Zr4Pb3C2 (space group P-6m2) by DFT-r2SCAN -> formation energy per atom -0.66 eV atom⁻¹
P42/mnm TaO2(100) on Pnma InSbS3(001) by r2SCAN+rVV10 -> shortest interfacial contact distance 2.38 angstrom, interface dipole -0.257 eV
monoclinic CsHgCdF$_6$ (space group #12) by r2SCAN shifted to the HSE06 gap -> calculated onset energy in excess of the band gap E$_g$ 0.01 eV, photon energy hν at the 10 per micron onset of direct absorption 1.97 eV, ideal solar conversion efficiency of a 0.5 micron thick PV cell without phonon-assisted absorption 23.6 %
tetragonal BaIrSn$_2$Ge (space group #107) by DFT-r2SCAN -> N(E$_F$) 0.40 per eV per atom
monoclinic Tl$_2$RhF$_8$ (space group #12) by DFT-r2SCAN -> electric field gradient V$_{zz}$ at Tl -14.2 ×10²¹ V/m², thallium electric field gradient (EFG) asymmetry parameter 0.45, electric field gradient V$_{zz}$ at Rh -9.56 ×10²¹ V/m², rhodium electric field gradient (EFG) asymmetry parameter 0.50
monoclinic C$_2$H$_{10}$GaN (space group #15) by r2SCAN+rVV10 -> electron DOS effective mass 1.8 m0, effective conduction band density of states (300 K) 6.2e+19 cm⁻³, spacing of the two lowest CBs 0.04 eV, hole effective mass m$_p$* 6.0 m0, m$_{dh}$* 7.3 m0, effective density of states at the valence band edge at room temperature 5e+20 cm⁻³
tetragonal MgPtZn$_2$ (space group #139) by DFT-r2SCAN -> total e–ph coupling constant 0.30, share of the total EPC constant due to the three lowest-frequency phonon branches 64 %, superconducting transition temperature 0.00 K, superconducting critical temperature T$_c$ (anisotropic calculation) 0.00 K, phonon-enhanced Sommerfeld coefficient 2.6 mJ/(K² mol of formula units), spin-summed density of states at the Fermi energy 0.21 per eV per atom
trigonal La$_3$Al$_2$CrO$_9$ (space group #164) by r2SCAN+U -> calculated E$_g$ (direct) 3.11 eV